We ran LDA on TaSiC2 (No. 160) and found that its conventional cell volume (hexagonal axes) is 143.0 Å³ and its number of formula units Z is 3.

When Li2SrAl2Sn2 (R-3m) is calculated with r2SCAN, the conventional cell volume (hexagonal axes) is 484.3 Å³ and the number of formula units Z is 3.

We ran PBEsol on TiNb4C2N3 (No. 160) and found that its conventional cell volume (hexagonal axes) is 315.0 Å³ and its number of formula units Z is 3.

We ran r2SCAN on AgBa2ScO4 (No. 123) and found that its conventional cell volume is 142.9 Å³, its number of atoms in the cell is 8 and its volume per atom is 17.86 Å³.